First-principles data

BaGaGeIr2 (P4/nmm); r2SCAN; DOS at EF 0.35 per eV per atom
Br6Fr2Np (Fm-3m); r²SCAN+rVV10; Np-site μ_spin magnitude (incl. SOC) 2.82 μB
P63/mmc Hf(0001) on Pm-3m BaSnO3(110), fit 2; r²SCAN+rVV10; shortest nearest-neighbour distance across the interface 2.03 Å; interface dipole 0.411 eV
CuO3Ta (C2/m), negative charge carriers (e⁻); r²SCAN + SOC; peak τ-scaled power factor σS²/τ at 300 K 12 ×10¹⁰ W/(m K² s); peak τ-scaled power factor σS²/τ at 600 K 11 ×10¹⁰ W/(m K² s); peak τ-scaled power factor σS²/τ at 900 K 9.8 ×10¹⁰ W/(m K² s)